DFT results

When MgRh2Al in P4/mmm is calculated with r2SCAN, the plasma frequency is 6.00 eV, the √⟨v_F²⟩ is 8.42 ×10⁵ m/s, the ρλ is 11.8 ×10⁻¹⁶ Ω m², the lowest plasma frequency ω_p is 5.54 eV, the maximum plasma frequency is 6.22 eV and the resistivity–mean free path product along the best axis is 11.0 ×10⁻¹⁶ Ω m².
We ran r2SCAN on chromatite (calcium chromate(VI)) and found that its average on-site force constant of Ca is 115 N/m, its average on-site force constant of Cr is 1022 N/m and its average on-site force constant of O is 271 N/m.